DFT results

Pm₃Os₂O₁₀ (C2/m)
functional: r2SCAN
energy above hull: 0.0 meV/atom
states at Fermi level: 0.21 per eV per atom
unenhanced Sommerfeld coefficient: 7.2 mJ/(mol K²)
density: 8.64 g/cm³
net moment without 4f moments: 0.00 μB per formula unit
formation energy with spin-orbit coupling: -2.482 eV/atom

RaN₂ (C2/c)
functional: r2SCAN
energy above hull: 0.0 meV/atom
cohesive energy: 4.22 eV/atom
states at Fermi level: 0.16 per eV per atom
unenhanced Sommerfeld coefficient: 1.11 mJ/(mol K²)
density: 6.92 g/cm³
formation energy with spin-orbit coupling: -0.534 eV/atom

La3Ni4Sb4 (Immm)
functional: r2SCAN
energy above hull: 48 meV/atom
cohesive energy: 4.54 eV/atom
states at Fermi level: 0.43 per eV per atom
unenhanced Sommerfeld coefficient: 11.2 mJ/(mol K²)
density: 7.68 g/cm³
formation energy with spin-orbit coupling: -0.846 eV/atom

AgSb3Te4 (I4/mmm)
functional: r2SCAN+rVV10
energy above hull: 78 meV/atom
cohesive energy: 2.73 eV/atom
states at Fermi level: 0.50 per eV per atom
unenhanced Sommerfeld coefficient: 9.44 mJ/(mol K²)
density: 6.96 g/cm³
formation energy with spin-orbit coupling: -0.027 eV/atom